According to r²SCAN with HSE06 band edges, a native O interstitial in YBi(PO<sub>4</sub>)<sub>2</sub> (No. 119) has a donor level (0/+) above E<sub>v</sub> of 0.85 eV, a donor level (0/+) below E<sub>c</sub> of 5.39 eV, a transition level (2-/0) above E<sub>v</sub> of 2.69 eV and a transition level (2-/0) below E<sub>c</sub> of 3.55 eV.
According to HSE06, a native Si interstitial in Ca<sub>5</sub>Si<sub>2</sub>N<sub>6</sub> (No. 12) has a donor level (0/+) above E<sub>v</sub> of 1.95 eV, a donor level (0/+) below E<sub>c</sub> of 1.77 eV, an acceptor level (-/0) above E<sub>v</sub> of 2.35 eV, an acceptor level (-/0) below E<sub>c</sub> of 1.37 eV, a double acceptor level (2-/-) above E<sub>v</sub> of 3.04 eV and a double acceptor level (2-/-) below E<sub>c</sub> of 0.68 eV.
According to r²SCAN, a pair made of a Zn-for-In substitution and a Zn-for-In substitution in InP (indium(III) phosphide) (remark: the host may rearrange around Zn_In–Zn_In(0)) has a transition level (2-/0) above E<sub>v</sub> of -0.06 eV.
According to HSE06, Zr on Pr's site in NaPr(SeO4)2 (P-1) (remark: 4f levels left out) has a transition level (-/+) above E<sub>v</sub> of 3.38 eV and a transition level (-/+) below E<sub>c</sub> of 2.40 eV.
According to r²SCAN+rVV10 with HSE06 band edges, a native S interstitial in Cd<sub>5</sub>SeS<sub>4</sub> (No. 160) has a donor level (0/+) above E<sub>v</sub> of 0.31 eV and a donor level (0/+) below E<sub>c</sub> of 1.40 eV.
According to r²SCAN, a Ti-for-Al substitution in AlN (aluminum nitride) has a donor level (0/+) above E<sub>v</sub> of 3.25 eV and an acceptor level (-/0) above E<sub>v</sub> of 4.40 eV.
At the HSE06 level, an Y-for-Ge substitution in alpha-quartz germanium oxide (No. 152) (remark: Y_Ge can rearrange into a lower defect; the host may rearrange around Y_Ge(+1)) shows a donor level (0/+) above E<sub>v</sub> of 1.12 eV and a donor level (0/+) below E<sub>c</sub> of 4.35 eV.
According to r²SCAN, a pair made of a Be-for-Si substitution and a Ga-for-Si substitution in 4H-silicon carbide (remark: Be_Si–Ga_Si(+1) may not be converged; at or just beyond a band edge in HSE06) has a donor level (0/+) above E<sub>v</sub> of -0.04 eV.